When cubic Laves phase Ir2Ho is calculated with r²SCAN0, the conventional cell volume (24 atoms) is 415.7 Å³.